Calculated properties

r2SCAN+U+rVV10 predicts that cubic Cs$_2$InCrCl$_6$ (space group Fm$\bar{3}$m, no. 225) has a maximum spin moment within an atomic sphere of 2.91 μB.

r2SCAN+U gives orthorhombic K$_2$Mn(SO$_4$)F$_3$ (space group Pbcn, no. 60) a maximum spin moment within an atomic sphere of 3.26 μB, an avg. spin splitting (VBM − 1 eV to VBM) of 0.000 eV, an average spin splitting in the lowest 1 eV of unoccupied states of 0.004 eV and an energy by which the best altermagnetic configuration is favored over the best non-altermagnetic one of 0.0 meV per magnetic atom.